Within r²SCAN with HSE06 band edges, C on Ta's site in Ta3N5 [Cmcm] (site 8f at 0 0.13 0.56, in equilibrium with the phases into which the crystal would decompose) is found to have a formation energy with the Fermi level at midgap of 4.83 eV.
Within DFT (r2SCAN), Au1 Ba1 F1 S1 [Cmme] is found to have a static dielectric constant κ of 11.